Simulation summary

We ran DFT-r2SCAN on MoHf2 in I4/mmm and found that its color coordinate L* is 72, its colour parameter a* is 3, its yellowness (b*) is -3 and its C* (CIELAB color) is 4.

When Ru2V2Ge in R-3m is calculated with DFT-r2SCAN, the color coordinate L* is 81, the colour parameter a* is -1, the yellowness (b*) is -4 and the C* (CIELAB color) is 4.

When SrAg4Ga2 in Cmmm is calculated with DFT-r2SCAN, the color coordinate L* is 84, the colour parameter a* is 0.00, the yellowness (b*) is 1 and the C* (CIELAB color) is 1.

We ran DFT-r2SCAN on Mg2Ag3Zn2 in C2/m and found that its color coordinate L* is 85, its colour parameter a* is 1, its yellowness (b*) is -3 and its C* (CIELAB color) is 4.

When GaAg3Sr in I4mm is calculated with DFT-r2SCAN, the color coordinate L* is 88, the colour parameter a* is 0.00, the yellowness (b*) is 0.00 and the C* (CIELAB color) is 0.00.

We ran DFT-r2SCAN on W2Ti2C3 in C2/m and found that its color coordinate L* is 77, its colour parameter a* is 0.00, its yellowness (b*) is 3 and its C* (CIELAB color) is 3.

When Mg2LaGe2 in I4/mmm is calculated with DFT-r2SCAN, the color coordinate L* is 78, the colour parameter a* is -1, the yellowness (b*) is 4 and the C* (CIELAB color) is 5.

We ran DFT-r2SCAN on La2TiIr3Ge4 in P-4m2 and found that its color coordinate L* is 74, its colour parameter a* is -1, its yellowness (b*) is 2 and its C* (CIELAB color) is 3.